Simulation summary

- RbTlF₄ in Pbcm: DFT (r2SCAN) powder SHG coefficient 0.00 pm/V, max. d_SHG (all polarizations parallel) 0.00 pm/V
- Al₂GeO₄ in Ama2: DFT (r2SCAN) powder SHG coefficient 1.35 pm/V, max. d_SHG (all polarizations parallel) 2.55 pm/V, nonlinear optical Miller delta δ_M 0.143 pm/V
- CaAgInF6 in P42nm: DFT (r2SCAN) powder SHG coefficient 0.70 pm/V, max. d_SHG (all polarizations parallel) 0.81 pm/V, nonlinear optical Miller delta δ_M 0.328 pm/V
- Li₂SO₄·H₂O in P2₁: DFT (r2SCAN) powder SHG coefficient 0.19 pm/V, max. d_SHG (all polarizations parallel) 0.26 pm/V, nonlinear optical Miller delta δ_M 0.109 pm/V